When Ga2Cu4Ca (P42/mnm, tetragonal) is calculated with r²SCAN, the conventional cell volume is 213.4 Å³ and the number of formula units Z is 2.